{"compound": "Bi6CoIr", "space_group": "No. 12", "method": "r2SCAN+rVV10", "Co 3d projected DOS at the Fermi level (states/eV per Co atom)": 0.043, "Ir 5d projected DOS at the Fermi level (states/eV per Ir atom)": 0.025, "Bi 6s projected DOS at the Fermi level (states/eV per Bi atom)": 0.002, "Bi 6p projected DOS at the Fermi level (states/eV per Bi atom)": 0.044}
{"compound": "IrSe6Ti2", "space_group": "No. 12", "method": "r2SCAN+rVV10", "Ti 3d projected DOS at the Fermi level (states/eV per Ti atom)": 0.14, "Ir 5d projected DOS at the Fermi level (states/eV per Ir atom)": 0.27, "Se 4p projected DOS at the Fermi level (states/eV per Se atom)": 0.25}
{"compound": "NPaSn", "space_group": "No. 129", "method": "DFT-r2SCAN", "Pa 6d projected DOS at the Fermi level (states/eV per Pa atom)": 0.38, "Pa 5f projected DOS at the Fermi level (states/eV per Pa atom)": 1.46, "Sn 5s projected DOS at the Fermi level (states/eV per Sn atom)": 0.024, "Sn 5p projected DOS at the Fermi level (states/eV per Sn atom)": 0.33, "N 2p projected DOS at the Fermi level (states/eV per N atom)": 0.022}
{"compound": "Sc2Hf2Zr", "space_group": "Cmcm", "method": "DFT-r2SCAN", "Sc 3d projected DOS at the Fermi level (states/eV per Sc atom)": 1.18, "Hf 5d projected DOS at the Fermi level (states/eV per Hf atom)": 1.05, "Zr 4d projected DOS at the Fermi level (states/eV per Zr atom)": 1.24}
{"compound": "Au5GeSn", "space_group": "No. 123", "method": "DFT-r2SCAN", "Au 5d projected DOS at the Fermi level (states/eV per Au atom)": 0.10, "Sn 5s projected DOS at the Fermi level (states/eV per Sn atom)": 0.18, "Sn 5p projected DOS at the Fermi level (states/eV per Sn atom)": 0.45, "Ge 4s projected DOS at the Fermi level (states/eV per Ge atom)": 0.13, "Ge 4p projected DOS at the Fermi level (states/eV per Ge atom)": 0.37}
{"compound": "Co2In3Y2", "space_group": "No. 12", "method": "DFT-r2SCAN", "Y 4d projected DOS at the Fermi level (states/eV per Y atom)": 0.70, "Co 3d projected DOS at the Fermi level (states/eV per Co atom)": 0.46, "In 5s projected DOS at the Fermi level (states/eV per In atom)": 0.037, "In 5p projected DOS at the Fermi level (states/eV per In atom)": 0.29}
{"compound": "Fe2Ge", "space_group": "No. 164", "method": "DFT-r2SCAN", "Fe 3d projected DOS at the Fermi level (states/eV per Fe atom)": 0.70, "Ge 4s projected DOS at the Fermi level (states/eV per Ge atom)": 0.051, "Ge 4p projected DOS at the Fermi level (states/eV per Ge atom)": 0.20}
{"compound": "HfAgIn2", "space_group": "P4/mmm", "method": "DFT-r2SCAN", "Hf 5d projected DOS at the Fermi level (states/eV per Hf atom)": 0.81, "Ag 4d projected DOS at the Fermi level (states/eV per Ag atom)": 0.055, "In 5s projected DOS at the Fermi level (states/eV per In atom)": 0.015, "In 5p projected DOS at the Fermi level (states/eV per In atom)": 0.15}
{"compound": "Co3MnNb2", "space_group": "No. 166", "method": "DFT-r2SCAN", "Nb 4d projected DOS at the Fermi level (states/eV per Nb atom)": 1.02, "Mn 3d projected DOS at the Fermi level (states/eV per Mn atom)": 0.47, "Co 3d projected DOS at the Fermi level (states/eV per Co atom)": 0.86}
{"compound": "HfOZr", "space_group": "No. 156", "method": "DFT-r2SCAN", "Hf 5d projected DOS at the Fermi level (states/eV per Hf atom)": 0.32, "Zr 4d projected DOS at the Fermi level (states/eV per Zr atom)": 0.33, "O 2p projected DOS at the Fermi level (states/eV per O atom)": 0.039}
{"compound": "La2Ni2Zn", "space_group": "No. 65", "method": "DFT-r2SCAN", "La 5d projected DOS at the Fermi level (states/eV per La atom)": 0.90, "La 4f projected DOS at the Fermi level (states/eV per La atom)": 0.099, "Ni 3d projected DOS at the Fermi level (states/eV per Ni atom)": 0.46, "Zn 3d projected DOS at the Fermi level (states/eV per Zn atom)": 0.017}
{"compound": "MgCuSi", "space_group": "C2/m", "method": "DFT-r2SCAN", "Cu 3d projected DOS at the Fermi level (states/eV per Cu atom)": 0.074, "Si 3p projected DOS at the Fermi level (states/eV per Si atom)": 0.35}
{"compound": "GeRhS3", "space_group": "No. 11", "method": "r2SCAN+rVV10", "Rh 4d projected DOS at the Fermi level (states/eV per Rh atom)": 0.32, "Ge 4s projected DOS at the Fermi level (states/eV per Ge atom)": 0.25, "Ge 4p projected DOS at the Fermi level (states/eV per Ge atom)": 0.18, "S 3p projected DOS at the Fermi level (states/eV per S atom)": 0.26}
{"compound": "Y8CP3Se3", "space_group": "R-3m", "method": "DFT-r2SCAN", "Y 4d projected DOS at the Fermi level (states/eV per Y atom)": 0.68, "C 2p projected DOS at the Fermi level (states/eV per C atom)": 0.045, "P 3p projected DOS at the Fermi level (states/eV per P atom)": 0.077, "Se 4p projected DOS at the Fermi level (states/eV per Se atom)": 0.077}
{"compound": "La2NiSn3", "space_group": "No. 8", "method": "DFT-r2SCAN", "La 5d projected DOS at the Fermi level (states/eV per La atom)": 0.58, "La 4f projected DOS at the Fermi level (states/eV per La atom)": 0.072, "Ni 3d projected DOS at the Fermi level (states/eV per Ni atom)": 0.33, "Sn 5s projected DOS at the Fermi level (states/eV per Sn atom)": 0.024, "Sn 5p projected DOS at the Fermi level (states/eV per Sn atom)": 0.24}
{"compound": "CrMgRh6", "space_group": "No. 123", "method": "DFT-r2SCAN", "Cr 3d projected DOS at the Fermi level (states/eV per Cr atom)": 1.00, "Rh 4d projected DOS at the Fermi level (states/eV per Rh atom)": 1.02}
{"compound": "BSn3Ti5", "space_group": "No. 193", "method": "DFT-r2SCAN", "Ti 3d projected DOS at the Fermi level (states/eV per Ti atom)": 1.15, "Sn 5s projected DOS at the Fermi level (states/eV per Sn atom)": 0.004, "Sn 5p projected DOS at the Fermi level (states/eV per Sn atom)": 0.12, "B 2p projected DOS at the Fermi level (states/eV per B atom)": 0.16}
{"compound": "KO6Os2", "space_group": "No. 2", "method": "DFT-r2SCAN", "Os 5d projected DOS at the Fermi level (states/eV per Os atom)": 0.66, "O 2p projected DOS at the Fermi level (states/eV per O atom)": 0.19}
{"compound": "MgY", "space_group": "No. 65", "method": "DFT-r2SCAN", "Y 4d projected DOS at the Fermi level (states/eV per Y atom)": 0.82}
{"compound": "Fe2NiPt3", "space_group": "No. 123", "method": "DFT-r2SCAN", "Fe 3d projected DOS at the Fermi level (states/eV per Fe atom)": 0.78, "Ni 3d projected DOS at the Fermi level (states/eV per Ni atom)": 2.10, "Pt 5d projected DOS at the Fermi level (states/eV per Pt atom)": 0.42}
{"compound": "Au8HfZn2", "space_group": "No. 12", "method": "DFT-r2SCAN", "Hf 5d projected DOS at the Fermi level (states/eV per Hf atom)": 0.73, "Au 5d projected DOS at the Fermi level (states/eV per Au atom)": 0.068, "Zn 3d projected DOS at the Fermi level (states/eV per Zn atom)": 0.005}
{"compound": "C7Sc4", "space_group": "No. 14", "method": "DFT-r2SCAN", "Sc 3d projected DOS at the Fermi level (states/eV per Sc atom)": 0.039, "C 2p projected DOS at the Fermi level (states/eV per C atom)": 0.023}
{"compound": "Ir5Si2Y", "space_group": "No. 71", "method": "DFT-r2SCAN", "Y 4d projected DOS at the Fermi level (states/eV per Y atom)": 0.39, "Ir 5d projected DOS at the Fermi level (states/eV per Ir atom)": 0.84, "Si 3p projected DOS at the Fermi level (states/eV per Si atom)": 0.21}
{"compound": "Sc3Si3Zr2", "space_group": "No. 193", "method": "DFT-r2SCAN", "Sc 3d projected DOS at the Fermi level (states/eV per Sc atom)": 0.99, "Zr 4d projected DOS at the Fermi level (states/eV per Zr atom)": 1.42, "Si 3p projected DOS at the Fermi level (states/eV per Si atom)": 0.15}